Be₄HgTe₅ in I-4m2, no. 119 by PET-OMat-S+D3(BJ) (machine-learned potential) => bulk elastic modulus 57 GPa
Ca₄Al₆O₁₃(100)/TiO₂(100) (P4₂/mnm) interface by r2SCAN+rVV10 => W_sep 1.01 J/m2, shortest interfacial contact distance 1.73 Å, potential step due to the interface dipole -1.09 eV
AsCrMnO₆ in P4₂nm, no. 102 by r2SCAN+U and HSE06 => wavenumber of the highest-lying longitudinal polar phonon 823 cm^-1
GaGe₂P in Pmm2, no. 25 by DFT-HSE06 => crystal density 4.69 g/cm^3
NaYb2OsO6 in Pmn21 by DFT-r2SCAN => electron density-of-states effective mass 14 m_e, conduction band effective density of states N_c at room temperature 1.4e+21 cm⁻³, energy difference from the first conduction band to the next with the same spin 0.00 eV, ΔE from CBM to opposite-spin CBM 0.70 eV, hole effective mass 4.2 m_e, m_dh* 4.4 m_e
IrS₆Ti₂ in C2/m, no. 12 by r2SCAN+rVV10 => n(Ti 3d) per atom summed over filled states 2.7, occupied Ti 3d band center relative to the Fermi level -3.02 eV, n(Ir 5d) per atom summed over filled states 7.4, occupied Ir 5d band center relative to the Fermi level -3.31 eV, n(S 3p) per atom summed over filled states 4.4, occupied S 3p band center relative to the Fermi level -3.04 eV
SiY₂Zn in P2₁/m, no. 11 by DFT-r2SCAN => N(E_F) 0.62 per eV per atom
Ca₄ScSn₃ in I4/mcm, no. 140 by DFT-r2SCAN => N(E_F) 0.18 per eV per atom
A-site-ordered perovskite Cu₃LaMn₄O₁₂ by r2SCAN+U => site-projected magnetic moment of Cu -0.65 μ_B, site-projected magnetic moment of Mn 2.91 μ_B, site-projected magnetic moment of O -0.11 μ_B
RbMg(CO3)F in P-62m by DFT-r2SCAN => refractive index n_⊥ for polarisation normal to c 1.567, index of refraction for c-polarized light 1.447
Mg₂O₇SrTi₂ in Imm2, no. 44 by DFT-r2SCAN => distance to the convex hull 39 meV/atom, cohesion energy 6.12 eV/atom, crystal density 4.29 g/cm^3
Tl3Y(BO3)2 in P-3m1 by DFT-HSE06 => calculated minimum vertical gap between the valence and conduction bands 3.54 eV, calculated fundamental gap including spin–orbit effects 3.27 eV, calculated direct band gap with SOC 3.37 eV